Computed values

BiRhBr6 in C2; r²SCAN+rVV10; Bi 6s electron count per atom (filled states) 2.0; centroid of the occupied Bi 6s PDOS (E_VBM = 0) -9.92 eV; Bi 6p electron count per atom (filled states) 2.0; Rh 4d electron count per atom (filled states) 7.8; centroid of the occupied Rh 4d PDOS (E_VBM = 0) -2.26 eV; Br 4p electron count per atom (filled states) 5.3
triclinic Ta3Nb2Au2 in P-1, triclinic; r²SCAN; Ta 5d electron count per atom (filled states) 4.1; band center ε_5d − EF of occupied Ta states -2.00 eV; Nb 4d electron count per atom (filled states) 4.3; band center ε_4d − EF of occupied Nb states -1.93 eV; Au 5d electron count per atom (filled states) 9.5; band center ε_5d − EF of occupied Au states -5.32 eV
monoclinic MnPdAu in Cm, monoclinic; r²SCAN; Mn 3d electron count per atom (filled states) 5.4; band center ε_3d − EF of occupied Mn states -3.46 eV; Pd 4d electron count per atom (filled states) 9.4; band center ε_4d − EF of occupied Pd states -2.91 eV; Au 5d electron count per atom (filled states) 9.7; band center ε_5d − EF of occupied Au states -4.83 eV
Sc5Co2Ga in I4/mcm; r²SCAN; Sc 3d electron count per atom (filled states) 1.8; band center ε_3d − EF of occupied Sc states -1.59 eV; Co 3d electron count per atom (filled states) 8.0; band center ε_3d − EF of occupied Co states -1.80 eV; Ga 4s electron count per atom (filled states) 1.3; band center ε_4s − EF of occupied Ga states -6.47 eV